{"formula": "In(101) on a rutile-type SiO2(110) substrate", "xc": "r2SCAN+rVV10 with HSE06 band edges", "Schottky barrier Φn [eV]": 2.93}
{"formula": "monoclinic GeP", "xc": "r2SCAN+rVV10", "average Bader charge of Ge [e]": 0.50, "average Bader charge of P [e]": -0.50}
{"formula": "Fe2(TeO3)3", "sg": "Pnma", "xc": "HSE06", "computed VBM–CBM gap [eV]": 3.16}
{"formula": "HfO2", "sg": "Pca21", "case": "vacancy–silicon complex (VHf–SiHf)", "xc": "HSE06", "remark": "the host may rearrange around Si_Hf–v_Hf(0)", "total magnetization for charge state q = 0 [Bohr magnetons]": 0}
{"formula": "LiLaSiO4", "sg": "P21/c", "xc": "r²SCAN", "electron effective mass along [010] [m0]": 0.83, "electron effective mass in a direction tilted 9 degrees from the perpendicular to the ab plane [m0]": 0.87, "electron mass 9° off the a-axis [m0]": 1.1}
{"formula": "Zn3SeTe2", "sg": "C222", "xc": "HSE06", "cell length a [Å]": 4.267, "unit-cell parameter b [Å]": 7.193, "c-axis lattice parameter [Å]": 9.507, "volumetric mass density [g cm⁻³]": 6.035, "mean distance to the closest neighbouring atom [Å]": 2.610, "shortest center-to-vertex distance in the Zn coordination polyhedron [Å]": 2.553}
{"formula": "CuB2O4", "sg": "I-4", "case": "double counting: following, bands: r2scan, kelvin: 600", "xc": "r2SCAN+DMFT at 600 K", "magnetic-ion character at the poorer band edge in DMFT, set to 0 if gapless or if a wide band determines the gap [%]": 77}
{"formula": "In2SnI4", "sg": "C2/m", "xc": "SG4", "remark": "without LO-TO splitting", "highest phonon wavenumber at q = 0 (without LO–TO splitting) [cm⁻¹]": 116}
{"formula": "Ba3PbTa2O9", "sg": "P-3m1", "xc": "r²SCAN", "average Bader charge of Ba [e]": 1.61, "average Bader charge of Pb [e]": 1.40, "average Bader charge of Ta [e]": 2.94, "average Bader charge of O [e]": -1.35}
{"formula": "tetragonal TaO2(100)/aragonite-type LaBO3(100), coincidence cell 3", "xc": "r2SCAN+rVV10", "shortest distance across the interface [Å]": 2.06, "interfacial dipole [eV]": 2.29}
{"formula": "ordered ZnGa0.5Al0.5", "sg": "R-3m", "xc": "r2SCAN+rVV10", "volumetric mass density [g cm⁻³]": 6.11, "cohesive energy [eV atom⁻¹]": 2.49, "density of states at the Fermi energy [per eV per atom]": 0.317}
{"formula": "Mg3PdAu", "sg": "Cmcm", "xc": "GGA-PBEsol", "remark": "without LO-TO splitting", "highest phonon wavenumber at q = 0 (without LO–TO splitting) [cm⁻¹]": 301}
{"formula": "Y4ZnTe3", "sg": "Cmmm", "xc": "r2SCAN+rVV10", "ε″ (interband, 3 eV)": 7.3, "ε″ (interband, 5 eV)": 8.9}
{"formula": "MgZn2Se3", "sg": "Cc", "case": "selenium-on-zinc antisite defect (SeZn), site 4a at 0.0 0.42 0.0", "xc": "HSE06", "(+1/+2) charge transition level above the VBM [eV]": 0.31, "(+1/+2) charge transition level below the CBM [eV]": 2.47, "(0/+1) charge transition level above the VBM [eV]": 0.64, "donor ionization energy (0/+1) [eV]": 2.14, "acceptor ionization energy (−1/0) [eV]": 1.95, "(−1/0) charge transition level below the CBM [eV]": 0.83}
{"formula": "Gd2(C3H2O6)3·6H2O", "sg": "R32", "xc": "r2SCAN+rVV10", "m(Gd) [Bohr magnetons]": 6.89}
{"formula": "a-ZrO2–crystalline W3V interface", "xc": "r2SCAN with HSE06 band edges", "remark": "a learned potential made the glass; doubtful", "Schottky barrier Φp [eV]": 3.783}
{"formula": "ZnH12TeO9", "sg": "R3", "xc": "MACE-MPA-0 (machine-learned potential)", "remark": "without LO-TO splitting", "highest phonon wavenumber at q = 0 (without LO–TO splitting) [cm⁻¹]": 3240}
{"formula": "PtSnO4", "sg": "P-421m", "xc": "r²SCAN", "volumetric mass density [g cm⁻³]": 9.10, "ΔE vs. competing phases [meV atom⁻¹]": 21, "cohesive energy [eV atom⁻¹]": 4.61}
{"formula": "double perovskite Ba2InTaO6", "xc": "r²SCAN", "hull distance [meV atom⁻¹]": 0.0, "cohesive energy [eV atom⁻¹]": 6.13, "volumetric mass density [g cm⁻³]": 7.73, "ΔEf with SOC [eV atom⁻¹]": -2.978}
{"formula": "wurtzite GaN", "sg": "P63mc", "case": "C on Ga's site next to interstitial F", "xc": "HSE06", "remark": "C_Ga–F_i(+2) can rearrange into a lower defect; C_Ga–F_i can rearrange into a lower defect", "(+1/+2) charge transition level above the VBM [eV]": 0.21, "(+1/+2) charge transition level below the CBM [eV]": 2.99}
{"formula": "hexagonal close-packed Zn", "xc": "r²SCAN", "bare intraband plasma frequency ħω_p [eV]": 9.28, "lowest unscreened intraband plasma energy over electric-field directions [eV]": 8.53, "energy of the lowest-lying plasmon [eV]": 12.87, "interband absorption edge [eV]": 0.66, "Q_LSP (−ε′/ε″) at 633 nm": 0.24, "solar absorptance αs (opaque) [%]": 22, "observed": "plasma energy = 10 eV"}
{"formula": "ZnSn2F6", "sg": "C2/m", "xc": "r2SCAN+rVV10", "average Bader volume per Zn atom [Å3]": 9.1, "average Bader volume per Sn atom [Å3]": 20.0, "average Bader volume per F atom [Å3]": 13.3}
{"formula": "ordered Ga0.75Al0.25P0.25As0.75", "sg": "Pmm2", "case": "-3% biaxial strain in the (001) plane", "xc": "PET-OMAD-S (machine-learned potential)", "elastic strain energy [meV atom⁻¹]": 13.62, "average of the two in-plane principal stresses (tension taken as positive) [GPa]": -3.422}
{"formula": "Cr2Co", "sg": "Fd-3m", "case": "-1.5% biaxial strain in the (111) plane", "xc": "mBEEF", "atomic volume [Å3/atom]": 10.7}
{"formula": "orthorhombic Y2Mo3O12", "sg": "Pbcn", "xc": "r²SCAN", "closest Mo–O contact distance [Å]": 1.76, "closest Y–O contact distance [Å]": 2.23}
{"formula": "a-Al0.59Si0.26Zr0.15O1.71", "xc": "r2SCAN+rVV10", "remark": "a learned potential made the glass", "harmonic lattice specific heat CV at 500 K [J/(g K)]": 0.870, "harmonic lattice specific heat CV at 600 K [J/(g K)]": 0.917}
{"formula": "Zn2CoO4", "sg": "P4122", "case": "at 300 K", "xc": "r2SCAN+U", "lattice thermal conductivity κL of an individual 100 nm crystallite along the a axis [W/m·K]": 5.2, "single-grain lattice thermal conductivity κl (b axis, 100 nm grain) [W/m·K]": 5.2, "c-axis κph within one 100 nm crystallite [W/m·K]": 5.6}
{"formula": "ordered Cs0.5Rb0.5NaCuP", "sg": "Pm", "xc": "LDA", "atomic volume [Å3/atom]": 25.1}
{"formula": "HfMoB2", "sg": "Amm2", "xc": "HSE06", "DOS near EF (about ±0.2 eV) [states/eV per atom]": 0.091}
{"formula": "Ni3Sn (001)", "sg": "Pmmn", "xc": "RPBE", "RPBE adsorption energy of O [eV]": 0.69, "RPBE Ead(OH) [eV]": 0.48, "RPBE adsorption energy of O relative to that of OH [eV]": 0.20}
{"formula": "C13H16N2O4", "sg": "P-1", "xc": "r2SCAN+rVV10 shifted to the HSE06 gap", "computed absorption edge offset above Eg [eV]": 0.00, "photon energy hν at the 10 per micron onset of direct absorption [eV]": 2.69, "α_dir(589 nm) [per μm]": 0.00, "theoretical maximum power conversion efficiency of a 0.5 μm thick solar cell from direct absorption [%]": 9.2}
{"formula": "CdSnSbAs", "sg": "Cc", "case": "electrons", "xc": "HSE06 + SOC", "largest ratio of power factor to scattering time at 600 K with a thermopower of at least 100 μV/K in magnitude [×10¹⁰ W/(m K² s)]": 1.4, "largest ratio of power factor to scattering time at 900 K with a thermopower of at least 100 μV/K in magnitude [×10¹⁰ W/(m K² s)]": 3.3}